DFT results

crystal	symmetry	method	result
trigonal SrPt2CuSi2	No. 164	MACE-MPA-0 (machine-learned potential)	unit-cell volume 110.9 Å³; number of formula units Z 1
tetragonal CsNaMn2As2	No. 99	r2SCAN+rVV10	volume of the unit cell (6 atoms) 156.4 Å³; volume per atom 26.07 Å³
cubic LaPdSb	No. 216	rSCAN	unit cell volume 319.1 Å³; number of formula units Z 4
orthorhombic MoGeSi	No. 65	LDA	unit cell volume (12 atoms) 165.7 Å³
tetragonal BiPOS2	No. 129	SevenNet-0+D3(BJ) (machine-learned potential)	unit-cell volume (Z = 2) 188.2 Å³; volume per atom 18.82 Å³
NdTb3S6	P21/m	r2SCAN	cell volume V 479.2 Å³; number of atoms in the cell 20
cubic RbSbP2	No. 227	LDA	cell volume V (32 atoms) 1448 Å³; volume per atom 45.24 Å³
tetragonal Ca3Nd3Cu3AlO12	No. 129	r2SCAN	unit-cell volume (Z = 2) 529.8 Å³; volume per atom 12.04 Å³
tetragonal USiSe	No. 139	PET-OMat-S (machine-learned potential)	unit cell volume 249.5 Å³; number of formula units Z 4
tetragonal TaAg6Sb	No. 123	MACE-MPA-0 (machine-learned potential)	cell volume V 151.0 Å³; number of atoms in the cell 8; volume per atom 18.87 Å³
tetragonal zinc aluminum telluride	No. 82	r2SCAN+rVV10	cell volume V 425.7 Å³; number of formula units Z 2
Al7N3As3Sb	Imm2	PBEsol	unit cell volume 478.3 Å³; number of formula units Z 2
cubic KNaRbIrH6	No. 216	PBEsol	conventional cell volume 571.2 Å³; number of formula units Z 4; volume per atom 14.28 Å³
rhombohedral trinickel diselenide	No. 155	WC	volume of the unit cell (hexagonal axes) 223.0 Å³; number of formula units Z 3
Nb5N6	P63/mcm	PBEsol	unit cell volume (Z = 2) 239.4 Å³; volume per atom 10.88 Å³
monoclinic Al6SbAs5	No. 8	PBEsol	cell volume V (Z = 2) 590.6 Å³; volume per atom 24.61 Å³
orthorhombic BaSr2S3	No. 71	SevenNet-l3i5 (machine-learned potential)	volume of the conventional unit cell (12 atoms) 379.4 Å³
Pd2GeSi	P21/m	PBEsol	unit cell volume 121.6 Å³; number of atoms in the cell 8
hexagonal YRh	No. 194	MACE-MPA-0 (machine-learned potential)	unit-cell volume 91.64 Å³; number of formula units Z 2
monoclinic HfZrNb2O8	No. 6	PBE	cell volume 150.2 Å³; number of formula units Z 1
monoclinic ordered Ga2Se1.5Te1.5	No. 8	PBE+D3(BJ)	cell volume V 488.3 Å³; number of atoms in the cell 20
FeSiO3	Pbca	r2SCAN+U, at 300 K with vibrations	cell volume V (Z = 16) 894.4 Å³; volume per atom 11.18 Å³
WSiO4	F-43m	PBE	conventional cell volume 542.8 Å³; number of formula units Z 4
CrPt3	P63/mmc	PBEsol	conventional cell volume 230.3 Å³; number of atoms in the cell 16; volume per atom 14.39 Å³
cubic perovskite rubidium manganese trichloride	-	HSE06	unit cell volume 130.6 Å³; number of atoms in the cell 5; volume per atom 26.11 Å³
monoclinic AuGaS3	No. 9	PBEsol	unit cell volume (Z = 4) 393.8 Å³
GdMnB4	Pbam	r2SCAN	cell volume (24 atoms) 236.4 Å³
KLiTa2O6	Pmm2	PBE	unit-cell volume 129.5 Å³; number of formula units Z 1
tetragonal Ba2SrPd2	No. 127	r2SCAN	volume of the unit cell (10 atoms) 332.2 Å³
hexagonal CrPdGe	No. 189	r2SCAN	volume of the conventional unit cell 139.4 Å³; number of formula units Z 3; volume per atom 15.49 Å³
tetragonal Rb2SrCdBi2	No. 115	r2SCAN	cell volume (Z = 1) 246.5 Å³
SrMgO2	Cmcm	r2SCAN	unit-cell volume (16 atoms) 223.1 Å³; volume per atom 13.94 Å³